| compound | symmetry | case | method | remark | result |
|---|---|---|---|---|---|
| Sn5GeSiC | Pm, no. 6 | - | DFT (PBEsol) | - | density of states within about 0.4 eV of the Fermi level 0.285 states/eV per atom |
| TaNbSi3C5 | P3m1, no. 156 | - | DFT (PBEsol) | - | density of states within about 0.4 eV of the Fermi level 0.271 states/eV per atom |
| Hf3Ca3Sb2P4 | P-1, no. 2 | - | HSE06 hybrid DFT | - | density of states within about 0.4 eV of the Fermi level 0.120 states/eV per atom |
| Sc3RuCo2Ga3 | P31m | neutral Ga-on-Co antisite, 27-atom cell | HSE06 hybrid DFT | doubtful: the run may have ended in a false, metastable or unconverged electronic or spin state | density of states within about 0.4 eV of the Fermi level 0.475 states/eV per atom; spin polarisation near the Fermi level -10.61 %; net spin moment of the cell 4.804 μB; largest spin moment on one atom 1.769 μB |
| Zn3Ta | P63/mmc, no. 194 | - | DFT (PBEsol) | - | density of states within about 0.4 eV of the Fermi level 0.361 states/eV per atom |
| NiPd2CoSi4 | Pm, no. 6 | (001) biaxial strain, ε = -1% | r2SCAN meta-GGA | - | density of states within about 0.4 eV of the Fermi level 0.265 states/eV per atom; energy relative to the unstrained cell 2.869 meV/atom; mean in-plane stress, positive in tension -3.482 GPa |
| silver indium telluride | Amm2, no. 38 | - | r2SCAN meta-GGA | - | density of states within about 0.4 eV of the Fermi level 0.174 states/eV per atom |
| Al2Co2Ti | R3m, no. 160 | - | vdW-DF2 | - | density of states within about 0.4 eV of the Fermi level 0.973 states/eV per atom; spin polarisation near the Fermi level -16.92 %; largest spin moment on one atom 0.713 μB |